Computed values

## C4H3Cl2NS (P21/c), 1.5 GPa
RS-DDH results
computed minimum direct band gap: 5.367 eV

## MgAl2SiN4 (Cmc21)
r2SCAN, harmonic results
phonon cutoff frequency from r2SCAN: 973 1/cm
lowest r2SCAN frequency of phonon modes that double the primitive cell (negative if imaginary): 134 1/cm
first phonon band gap edge ratio from r2SCAN (upper/lower, 1 when there is no gap): 1

## K3TlNp2Se6 (C2/m)
r2SCAN+rVV10 results
E_form: -1.46 eV per atom

## BaAg2(011) [Imma] deposited on InP(110) [F-43m]
r2SCAN+rVV10 results
minimum interfacial distance: 2.63 angstrom
interfacial dipole: -2.45 eV

## VOI (Pmmn)
r2SCAN+U+rVV10 results
Bader volume averaged over V sites: 9.4 Å³
Bader volume averaged over O sites: 12.6 Å³
Bader volume averaged over I sites: 40.1 Å³

## SrHfGe2O7 (C2)
r2SCAN results
number of electrons in occupied 5d states per Hf atom: 1.7
DOS-weighted average of E − E_VBM over occupied Hf 5d states: -2.88 eV
number of electrons in occupied 4s states per Ge atom: 0.5
DOS-weighted average of E − E_VBM over occupied Ge 4s states: -6.87 eV
number of electrons in occupied 4p states per Ge atom: 1.0
DOS-weighted average of E − E_VBM over occupied Ge 4p states: -3.77 eV

## CoNi2CuAl4 (Pmmm)
HSE06 results
lowest ω_opt(Γ) (< 0 if imaginary): 110.3 1/cm

## C-type vanadium(III) metaphosphate (Cc)
r2SCAN+U results
stiffness coefficient c11: 131 GPa
stiffness coefficient c12: 35.1 GPa
stiffness coefficient c13: 19.0 GPa
stiffness coefficient c22: 119 GPa
stiffness coefficient c23: 31.6 GPa
stiffness coefficient c33: 94.2 GPa

## SrCa4Te5 (I4/mmm)
HSE06 results
computed direct band gap: 2.37 eV
computed electronic band gap Eg with SOC included: 2.00 eV
computed SOC-corrected minimum direct gap: 2.06 eV

## andalusite (Al2SiO5)
HSE06 results
ε∞: 2.62
index of refraction: 1.62
optical birefringence: 0.012
reflectivity below the band gap: 0.056
electronic polarisability: 7.17 Å³ per formula unit
experiment: refractive index = 1.64 (andalusite, at 589 nm, single value), size of the birefringence = 0.01 (andalusite, single crystal, average value for the natural mineral)

## elemental silicon (Si) (Ia-3)
r2SCAN results
lowest ω_opt(Γ) (< 0 if imaginary): 175.0 1/cm

## weberite-type La3TaO7 (Cmcm), O 1s
HSE06 results
core-electron binding energy (CEBE) measured from the VB top: 526.25 eV